Calculated properties

formula  symmetry  case  functional  cubic anharmonicity of the forces at classical thermal amplitudes as a percentage of the harmonic term  % of heat-carrying phonon scattering from 4ph processes  percent of lattice heat conduction due to interband phonon tunneling
half-Heusler LiMgBi  -  temperature: 300 K  r²SCAN+rVV10  24  10  1
α-V2O5  Pmmn  at 300 K  r²SCAN+rVV10  15  13  6